With r2SCAN+rVV10 shifted to the HSE06 gap, we obtain for CsRbBeI4 in P21/m an onset of direct absorption at 1 per μm of 5.22 eV, a computed onset above band gap of 0.19 eV, an onset of direct absorption at 10 per μm of 5.59 eV, a direct absorption at 589 nm of 0.00 per μm and an efficiency of an ideal solar cell 0.5 μm thick by direct absorption of 0.0 %.

With r2SCAN shifted to the HSE06 gap, we obtain for rhombohedral KH₃Cl₄ in R3̄c an onset of direct absorption at 1 per μm of 7.12 eV, a computed onset above band gap of 0.05 eV, an onset of direct absorption at 10 per μm of 7.73 eV, a direct absorption at 589 nm of 0.00 per μm and an efficiency of an ideal solar cell 0.5 μm thick by direct absorption of 0.0 %.

Calculations on rhombohedral LaFeO3 in R-3c with r2SCAN+U shifted to the HSE06 gap yield an onset of direct absorption at 1 per μm of 3.75 eV, a computed onset above band gap of 0.02 eV, an onset of direct absorption at 10 per μm of 3.94 eV, a direct absorption at 589 nm of 0.00 per μm and an efficiency of an ideal solar cell 0.5 μm thick by direct absorption of 0.4 %.

Calculations on rhombohedral La₂(C₃H₂O₆)₃·6H₂O in R32 with r2SCAN+rVV10 shifted to the HSE06 gap yield an onset of direct absorption at 1 per μm of 5.85 eV, a computed onset above band gap of 0.01 eV, an onset of direct absorption at 10 per μm of 7.05 eV, a direct absorption at 589 nm of 0.00 per μm and an efficiency of an ideal solar cell 0.5 μm thick by direct absorption of 0.0 %.

With r2SCAN+U shifted to the HSE06 gap, we obtain for AgFe3(SO4)2(OH)6 in R-3m an onset of direct absorption at 1 per μm of 3.57 eV, a computed onset above band gap of 0.06 eV, an onset of direct absorption at 10 per μm of 3.68 eV, a direct absorption at 589 nm of 0.00 per μm and an efficiency of an ideal solar cell 0.5 μm thick by direct absorption of 1.0 %.

With r2SCAN+U+rVV10 shifted to the HSE06 gap, we obtain for Tl3V2Cl7 in Cmmm an onset of direct absorption at 1 per μm of 3.27 eV, a computed onset above band gap of 0.33 eV, an onset of direct absorption at 10 per μm of 5.11 eV, a direct absorption at 589 nm of 0.00 per μm and an efficiency of an ideal solar cell 0.5 μm thick by direct absorption of 2.6 %.

Calculations on monoclinic MgAl₂GeO₆ in C2/c with r2SCAN shifted to the HSE06 gap yield an onset of direct absorption at 1 per μm of 4.74 eV, a computed onset above band gap of 0.08 eV, an onset of direct absorption at 10 per μm of 6.43 eV, a direct absorption at 589 nm of 0.00 per μm and an efficiency of an ideal solar cell 0.5 μm thick by direct absorption of 0.0 %.

With r2SCAN shifted to the HSE06 gap, we obtain for monoclinic CmSiS₃ in P2₁/c an onset of direct absorption at 1 per μm of 3.46 eV, a computed onset above band gap of 0.46 eV, an onset of direct absorption at 10 per μm of 3.74 eV, a direct absorption at 589 nm of 0.00 per μm and an efficiency of an ideal solar cell 0.5 μm thick by direct absorption of 1.4 %.

Calculations on triclinic C₁₇H₁₉IN₂O in P1̄ with r2SCAN+rVV10 shifted to the HSE06 gap yield an onset of direct absorption at 1 per μm of 3.05 eV, a computed onset above band gap of 0.06 eV, an onset of direct absorption at 10 per μm of 3.10 eV, a direct absorption at 589 nm of 0.00 per μm and an efficiency of an ideal solar cell 0.5 μm thick by direct absorption of 3.9 %.

Calculations on orthorhombic ScOF in Fddd with r2SCAN shifted to the HSE06 gap yield an onset of direct absorption at 1 per μm of 6.76 eV, a computed onset above band gap of 0.10 eV, an onset of direct absorption at 10 per μm of 6.97 eV, a direct absorption at 589 nm of 0.00 per μm and an efficiency of an ideal solar cell 0.5 μm thick by direct absorption of 0.0 %.

With r2SCAN+rVV10 shifted to the HSE06 gap, we obtain for monoclinic KGaI₄ in P2₁/c an onset of direct absorption at 1 per μm of 3.73 eV, a computed onset above band gap of 0.18 eV, an onset of direct absorption at 10 per μm of 4.02 eV, a direct absorption at 589 nm of 0.00 per μm and an efficiency of an ideal solar cell 0.5 μm thick by direct absorption of 0.5 %.

Calculations on trigonal NiMn₂O₆ in P3̄1m with r2SCAN+U+rVV10 shifted to the HSE06 gap yield an onset of direct absorption at 1 per μm of 2.88 eV, a computed onset above band gap of 0.20 eV, an onset of direct absorption at 10 per μm of 3.06 eV, a direct absorption at 589 nm of 0.00 per μm and an efficiency of an ideal solar cell 0.5 μm thick by direct absorption of 5.5 %.

With r2SCAN+rVV10 shifted to the HSE06 gap, we obtain for monoclinic Al(OH)₂Cl·2H₂O in C2/c an onset of direct absorption at 1 per μm of 7.37 eV, a computed onset above band gap of 0.31 eV, an onset of direct absorption at 10 per μm of 7.88 eV, a direct absorption at 589 nm of 0.00 per μm and an efficiency of an ideal solar cell 0.5 μm thick by direct absorption of 0.0 %.

With r2SCAN+rVV10 shifted to the HSE06 gap, we obtain for monoclinic K₃GaS₃ in P2₁/c an onset of direct absorption at 1 per μm of 4.19 eV, a computed onset above band gap of 0.18 eV, an onset of direct absorption at 10 per μm of 4.66 eV, a direct absorption at 589 nm of 0.00 per μm and an efficiency of an ideal solar cell 0.5 μm thick by direct absorption of 0.0 %.

With r2SCAN+rVV10 shifted to the HSE06 gap, we obtain for triclinic C₁₁H₁₅NO in P1̄ an onset of direct absorption at 1 per μm of 5.24 eV, a computed onset above band gap of 0.21 eV, an onset of direct absorption at 10 per μm of 5.51 eV, a direct absorption at 589 nm of 0.00 per μm and an efficiency of an ideal solar cell 0.5 μm thick by direct absorption of 0.0 %.

Calculations on orthorhombic SrCaGa₄O₈ in Imm2 with r2SCAN shifted to the HSE06 gap yield an onset of direct absorption at 1 per μm of 4.51 eV, a computed onset above band gap of 0.14 eV, an onset of direct absorption at 10 per μm of 5.30 eV, a direct absorption at 589 nm of 0.00 per μm and an efficiency of an ideal solar cell 0.5 μm thick by direct absorption of 0.0 %.